DFT results

When magnesium rhodium silicide (Mg5Rh6Si) (space group #65) is calculated with r2SCAN, the CIE 1976 lightness is 79, the redness (a*) is 0.00, the b* is 4 and the C* is 4.
We ran r2SCAN on nickel antimonide (Ni2Sb3) (space group #167) and found that its CIE 1976 lightness is 82, its redness (a*) is 0.00, its b* is 1 and its C* is 1.
When ZrNb7 (space group R-3m) is calculated with r2SCAN, the CIE 1976 lightness is 77, the redness (a*) is 3, the b* is -3 and the C* is 4.
We ran r2SCAN on intermetallic Ba2SrCu2 (space group #127) and found that its CIE 1976 lightness is 77, its redness (a*) is 4, its b* is 3 and its C* is 5.